[DFT (r2SCAN)] NaCoNbSe3 [P21/m]: average net Bader charge per Na atom = 0.87 e, average net Bader charge per Co atom = 0.35 e, average net Bader charge per Nb atom = 1.61 e, average net Bader charge per Se atom = -0.94 e